Calculated properties

Compound & Space group & System & Functional & Calculated VBM–CBM gap [eV] & measured \\
\hline
CsRb2LiBr4 & Cmcm & - & HSE06 & 5.40 & - \\
IrCo$_{6}$Ti$_{5}$ & Cmmm, orthorhombic & on the lattice of IrCo6Ni5 & HSE12 & 0.00 & - \\
BaSr2CaHf2Ti2O12 & R3m & - & r2SCAN+rVV10 & 2.96 & - \\
MnTiVS4 & Cm & - & HSE06 & 0.00 & - \\
WRu5Si4 & P4/mmm & - & r²SCAN & 0.00 & - \\
CoPt$_{2}$ & I4/mmm, tetragonal & (110) surface plane, 5.7 Å film & r²SCAN & 0.00 & - \\
VNiPd & Imm2, orthorhombic & - & r²SCAN & 0.00 & - \\
C$_{18}$H$_{14}$BrNO$_{2}$ & P$\bar{1}$, triclinic & - & HSE06 & 3.01 & - \\
ScGaAl$_{2}$N$_{4}$ & Cmmm, orthorhombic & -1.5% uniaxial strain along [100] & HSE06 & 3.50 & - \\
C$_{8}$H$_{28}$F$_{6}$N$_{2}$O$_{4}$V$_{2}$ & P$\bar{1}$, triclinic & at 2 GPa & LDA & 1.09 & - \\
tetragonal WO$_{3}$ & P4/ncc, tetragonal & -1% biaxial strain in the (001) plane & TASK & 2.05 & WO3 (P21/c): band gap = 2.8 eV (n-type) \\
Tl$_{3}$U$_{3}$ZrS$_{8}$ & R$\bar{3}$m, rhombohedral & - & HSE06 & 0.00 & - \\